Calculated properties

Calculations on a-ZrO2–La2O3–Nb2O5–Y2O3 (52.9 mol% ZrO2, 19.1 mol% La2O3, 16.9 mol% Nb2O5, 11 mol% Y2O3) with r²SCAN+rVV10 (remark: a learned potential made the glass) yield an electronic dielectric constant of 4.48 and a static dielectric constant of 23.1.
With r²SCAN+rVV10, we obtain for amorphous Si62La38 oxide (remark: a learned potential made the glass) an electronic dielectric constant of 3.04 and a static dielectric constant of 11.3.
Calculations on amorphous In69Zn31 oxide with r²SCAN+rVV10 (remark: a learned potential made the glass) yield an electronic dielectric constant of 4.57 and a static dielectric constant of 16.1.
Calculations on a-SiO2–MgO (75 mol% SiO2, 25 mol% MgO) with r²SCAN+rVV10 (remark: a learned potential made the glass) yield an electronic dielectric constant of 2.32 and a static dielectric constant of 5.50.
Calculations on a-SiO2–B2O3 (73.4 mol% SiO2, 26.6 mol% B2O3) with r²SCAN+rVV10 (remark: a learned potential made the glass; the cells have voids) yield an electronic dielectric constant of 2.17 and a static dielectric constant of 3.67.
Calculations on a-ZrO2–Nb2O5 (87 mol% ZrO2, 13 mol% Nb2O5) with r²SCAN+rVV10 (remark: a learned potential made the glass) yield an electronic dielectric constant of 4.76 and a static dielectric constant of 23.5.
With r²SCAN+rVV10, we obtain for amorphous Ge24Sb19Se44S13 (remark: a learned potential made the glass) an electronic dielectric constant of 9.31 and a static dielectric constant of 17.4.
With r²SCAN+rVV10, we obtain for amorphous Ta58Pb31Al11 oxide (remark: a learned potential made the glass) an electronic dielectric constant of 4.17 and a static dielectric constant of 19.9.
Calculations on a-HfO1.02N0.65 with r²SCAN+rVV10 (remark: a learned potential made the glass) yield an electronic dielectric constant of 5.69 and a static dielectric constant of 26.0.
With r²SCAN+rVV10, we obtain for a-TiO2–Ta2O5–GeO2–Nb2O5 (58 mol% TiO2, 13.6 mol% Ta2O5, 23.7 mol% GeO2, 4.7 mol% Nb2O5) (remark: a learned potential made the glass) an electronic dielectric constant of 4.41 and a static dielectric constant of 18.5.
With r²SCAN+rVV10, we obtain for a-ZnO-SnO2-In2O3 (molar ratio 66.7:27.5:5.8) (remark: a learned potential made the glass) an electronic dielectric constant of 4.33 and a static dielectric constant of 15.0.
With r²SCAN+rVV10, we obtain for a-In2O3-Ga2O3-SnO2 (molar ratio 39.3:31.6:29.1) (remark: a learned potential made the glass) an electronic dielectric constant of 4.16 and a static dielectric constant of 15.3.
With r²SCAN+rVV10, we obtain for a-Al2O3–BaO–HfO2–SrO (36.1 mol% Al2O3, 29.9 mol% BaO, 17.7 mol% HfO2, 16.3 mol% SrO) (remark: a learned potential made the glass) an electronic dielectric constant of 3.14 and a static dielectric constant of 12.6.